DFT-r2SCAN predicts that TaVMn (space group Cmcm) has a magnetic moment per atom of 0.00 μB per atom.
DFT-r2SCAN gives SrCaZnAsP (space group Cmc21) (at 600 K) a κ_L of 1.4 W/m-K, an isotopically pure lattice thermal conductivity of 1.4 W/m-K, a lattice thermal conductivity at a crystallite size of 100 nm of 1.1 W/m-K, a thermal diffusivity α (lattice only) of 0.81 mm²/s, a C_V of 1.70 MJ/(m³ K) and a specific-heat-weighted anharmonic phonon linewidth in percent of frequency of 4.7.
r2SCAN with HSE06 band edges gives a Ni self-interstitial in hexagonal perovskite BaNiO3 an unpaired-electron count n_unp at a net charge of +2 of 0.00, an unpaired-electron count n_unp at a net charge of +1 of 1, an unpaired-electron count n_unp at a net charge of 0 of 0.00, an unpaired-electron count n_unp at a net charge of -1 of 1 and an unpaired-electron count n_unp at a net charge of -2 of 4.
r2SCAN+rVV10 gives the (010) surface of Na2SnO2 (space group P-1) a surface energy per unit area of 0.48 J/m2.
r2SCAN+rVV10 predicts that LaAlTe3 (space group C2/m) (300 K) has a phonon frequency below which 50% of the heat is carried for a grain size of 100 nm of 41 1/cm and a phonon frequency below which 90% of the heat is carried for a grain size of 100 nm of 106 1/cm.
r2SCAN+rVV10 predicts that C8H7BrN2 (space group P21/c) has a ΔE_f of 0.00 eV per atom.
DFT-PBEsol predicts that Ca5Al4 (space group C2/m) has a DOS within ~0.4 eV of E_F of 0.761 states/eV per atom.
DFT-r2SCAN gives Y3Pd2Zn9 (space group Immm) a per-atom electron population of the occupied Y(4d) states of 2.6, an E_F-referenced center of mass of the occupied Y 4d partial DOS of -2.20 eV, a per-atom electron population of the occupied Pd(4d) states of 9.5, an E_F-referenced center of mass of the occupied Pd 4d partial DOS of -3.23 eV, a per-atom electron population of the occupied Zn(3d) states of 10 and an E_F-referenced center of mass of the occupied Zn 3d partial DOS of -7.45 eV.
DFT-r2SCAN predicts that Hf4CuSi (space group P4/mcc) has a mean Bader basin volume V_Bader of Hf of 18.1 Å3, a mean Bader basin volume V_Bader of Cu of 18.4 Å3 and a mean Bader basin volume V_Bader of Si of 20.6 Å3.
DFT-r2SCAN predicts that a chemically disordered alloy of CaxSr1−xO (x = 0.892) (space group Fm-3m) has an average nearest-neighbor distance d(Ca–O) of 2.41 Å and an average nearest-neighbor distance d(Sr–O) of 2.49 Å.
r2SCAN+U+rVV10 predicts that CoSn2O6 (space group P2) has a ΔE_f of -1.58 eV per atom.
vdW-DF3-opt2 predicts that SrRuB (space group P4/nmm) has a calculated bandgap energy of 0.00 eV.